Calculated properties

## FeSn₂(CN)₆ in P3̄, electrons in the conduction band
HSE06 + spin-orbit coupling results
maximum PF/τ at 300 K: 14 ×10¹⁰ W/(m K² s)
maximum PF/τ at 600 K: 28 ×10¹⁰ W/(m K² s)
maximum PF/τ at 900 K: 38 ×10¹⁰ W/(m K² s)

## La₂AgS₄ in P2₁/c, T = 300 K
r2SCAN results
lattice thermal conductivity κ_L: 0.63 W/m-K
isotopically pure lattice thermal conductivity: 0.63 W/m-K
lattice thermal conductivity at a grain size of 100 nm: 0.58 W/m-K
thermal diffusivity due to phonons: 0.38 mm²/s
constant-volume heat capacity: 1.66 MJ/(m³ K)
C_v-weighted anharmonic phonon linewidth as % of frequency: 5.0

## ThTe₂I₂ in C2/m, T = 600 K
r2SCAN+rVV10 results
grain-interior phonon thermal conductivity parallel to a at 100 nm grain size: 0.37 W/m-K
b-axis κ_ph within one 100 nm crystallite: 0.50 W/m-K
c-axis lattice thermal conductivity of a single 100 nm grain: 0.22 W/m-K

## Sc₃Pt in Pnma
r2SCAN results
spectral extent of optical hyperbolicity: 0.00 eV
average interband ε₂ between 800 and 2500 nm: 28

## Ce₅PrN₆ in C2/m
r2SCAN results
free-carrier plasma frequency: 2.78 eV
rms band velocity at the Fermi level: 2.34 ×10⁵ m/s
resistivity–mean free path product (ρλ): 21.2 ×10⁻¹⁶ Ω m²
minimum plasma frequency: 2.62 eV
ω_p,max: 2.87 eV
best-axis ρλ: 20.3 ×10⁻¹⁶ Ω m²

## La₂Rh₂Sn in P4/mbm, Sn-119 Moessbauer spectrometry
r2SCAN results
Sn IS vs. CaSnO₃ or SnO₂: 1.92 mm/s
Mössbauer quadrupole splitting of tin: -0.48 mm/s
zz component of the Sn electric-field-gradient tensor in its principal axis system: 5.80 ×10²¹ V/m²
(V_xx − V_yy)/V_zz at the Sn site: 0.00

## Sr₂CaAu₄Al₃ in P4̄m2
r2SCAN results
absolute value of the nuclear quadrupole coupling constant of calcium: 2.86 MHz
highest Ca NQR frequency: 0.613 MHz

## Li2HfZrRh2Ge2 in P-4m2
r2SCAN results
nearest-neighbour Hf–Rh distance: 2.68 angstrom
nearest-neighbour Li–Ge distance: 2.68 angstrom
nearest-neighbour Li–Hf distance: 2.68 angstrom
nearest-neighbour Rh–Ge distance: 2.68 angstrom
nearest-neighbour Li–Zr distance: 2.69 angstrom